Q: What does DFT-r2SCAN give for the (001) face of monoclinic La2Co2Ge2C in C2/m?
A: The surface formation energy is 0.8 J m-2.

Q: What does DFT-r2SCAN give for the (103) face of tetragonal Be2PbSiP4 in I-4?
A: The surface formation energy is 0.9 J m-2.

Task: estimate the r²SCAN+rVV10 result for the (20-21) face of hexagonal thallium silver cadmium telluride TlAgCd2Te3 in P6_3/mmc.
Answer: surface formation energy 0.3 J m-2

Task: estimate the DFT-r2SCAN result for the (10-10) face of hexagonal titanium gallium nitride Ti2GaN in P6_3/mmc (terminated by a half layer of N over Ti2Ga).
Answer: surface formation energy 2.3 J m-2

Task: estimate the DFT-r2SCAN result for the (110) face of orthorhombic lanthanum titanium tantalum oxide LaTiTaO6 in Pna2_1.
Answer: surface formation energy 1.2 J m-2

Task: estimate the r²SCAN+rVV10 result for the (20-3) face of monoclinic Tb2OCl3 in C2/m.
Answer: surface formation energy 0.3 J m-2

Task: estimate the DFT-r2SCAN result for the (001) face of tetragonal Ti2Nb3Mo4 intermetallic in I4/mmm.
Answer: surface formation energy 2.3 J m-2

Task: estimate the r²SCAN+rVV10 result for the (100) surface of BaMgP2 in Pnma.
Answer: surface formation energy 0.8 J m-2

Q: What does DFT-r2SCAN give for the (100) surface of Cd2UO5 in C2/c (ending in O over Cd)?
A: The surface formation energy is 0.7 J m-2.

Task: estimate the r²SCAN+rVV10 result for the (100) face of β-CsBiS2.
Answer: surface formation energy 0.3 J m-2

Task: estimate the r²SCAN+U result for the (001) face of monoclinic nickel vanadium oxide NiV2O6 in C2/m.
Answer: surface formation energy 0.5 J m-2

Task: estimate the DFT-r2SCAN result for the (10-1) face of monoclinic Nb6C5 (terminated by Nb over Nb4C5).
Answer: surface formation energy 2.0 J m-2

Task: estimate the DFT-r2SCAN result for the (20-21) surface of HfTa2GeC2 in P63/mmc.
Answer: surface formation energy 2.1 J m-2

Task: estimate the DFT-r2SCAN result for the (10-11) face of TiP-type HfAs.
Answer: surface formation energy 1.4 J m-2

Q: What does DFT-r2SCAN give for the (21-31) surface of Hg in P6/mmm (ending in Hg over Hg and Hg)?
A: The surface formation energy is 0.2 J m-2.

Task: estimate the SevenNet-l3i5+D3(BJ) (machine-learned potential) result for the (100) surface of ScCuOS in P4/nmm (12.6 Å film).
Answer: surface formation energy 1.2 J m-2

Q: What does DFT-r2SCAN give for the (30-31) face of hexagonal ThCd3 intermetallic in P6_3/mmc (remark: perhaps lowered by a distortion)?
A: The surface formation energy is 1.0 J m-2.

Task: estimate the PET-MAD-S 1.6 (machine-learned potential) result for the (10-11) face of rhombohedral palladium telluride Pd2Te3 in R-3c (8.6 Å film).
Answer: surface formation energy 0.5 J m-2

Task: estimate the DFT-r2SCAN result for the (001) face of tetragonal barium strontium scandium oxide Ba11Sr4ScO16 in I4/mmm.
Answer: surface formation energy 0.4 J m-2

Task: estimate the HISS result for the (001) face of cubic CmAs in Fm-3m (8.7 Å film) (remark: doubtful: it includes the strain energy of another functional's geometry).
Answer: surface formation energy 0.7 J m-2

Q: What does DFT-r2SCAN give for the (110) face of tetragonal ordered Al2CSe0.5S0.5 in I-4?
A: The surface formation energy is 1.5 J m-2.

Task: estimate the DFT-r2SCAN result for the (101) face of tetragonal Sc4Rh3Ir intermetallic in I4/mmm.
Answer: surface formation energy 2.0 J m-2

Q: What does DFT-r2SCAN give for the (113) surface of Mg3ZnGa3 in C2/m?
A: The surface formation energy is 0.7 J m-2.

Q: What does DFT-r2SCAN give for the (112) face of tetragonal MnFeCo4GaSi in P4/mmm?
A: The surface formation energy is 2.3 J m-2.